Computed values

Ba3SrGe2 [Ibam], electrons
functional: r2SCAN + spin-orbit coupling
remark: The undoped crystal's own electrons and holes change the coefficient by 10 μV/K or more up to 10¹⁸ per cm³ at 300 K, up to 10¹⁹ at 600 K and up to 10²⁰ at 900 K, and the second set's often at heavier doping and lower temperature too. Those values hang on the gap, and on giving electrons and holes the same relaxation time. r2SCAN usually makes a gap too narrow. HSE06 gives these bands a gap of 0.24 eV
highest power factor over relaxation time (300 K): 2.9 ×10¹⁰ W/(m K² s)
highest power factor over relaxation time (600 K): 12 ×10¹⁰ W/(m K² s)
highest power factor over relaxation time (900 K): 22 ×10¹⁰ W/(m K² s)

CaAgSb [Pnma], valence-band holes
functional: HSE06 + spin-orbit coupling
highest power factor over relaxation time (300 K): 1.9 ×10¹⁰ W/(m K² s)
highest power factor over relaxation time (600 K): 6.8 ×10¹⁰ W/(m K² s)
highest power factor over relaxation time (900 K): 14 ×10¹⁰ W/(m K² s)

SmSF [P4/nmm], valence-band holes
functional: r2SCAN + spin-orbit coupling
highest power factor over relaxation time (300 K): 8.0 ×10¹⁰ W/(m K² s)
highest power factor over relaxation time (600 K): 29 ×10¹⁰ W/(m K² s)
highest power factor over relaxation time (900 K): 53 ×10¹⁰ W/(m K² s)

CaNb2O3(PO4)2 [C2/c], free carriers (electrons)
functional: HSE06 + spin-orbit coupling
highest power factor over relaxation time (300 K): 14 ×10¹⁰ W/(m K² s)
highest power factor over relaxation time (600 K): 23 ×10¹⁰ W/(m K² s)
highest power factor over relaxation time (900 K): 30 ×10¹⁰ W/(m K² s)